Q: What does HSE06 give for Ba₂Li₃N₄Ta(001) surface (No. 15) (outermost layer Li, subsurface BaN, from the bulk band edges)?
A: The surface ionization potential is 3.39 eV.

Task: estimate the r²SCAN result for cubic CdIn₂S₄(110) surface (outermost layer a half-occupied layer of S, subsurface a half-occupied layer of In, a half-occupied layer of S and CdInS₂, from the bulk band edges).
Answer: surface ionization potential 6.87 eV

Q: What does r²SCAN give for the (001) surface of BaGe2O5 (Cmce)?
A: The surface ionization potential is 5.03 eV.

Q: What does r2SCAN+rVV10 give for InS₄Sb(001) surface (No. 10) (outermost layer 2 S, subsurface InSb, from the bulk band edges)?
A: The surface ionization potential is 6.60 eV.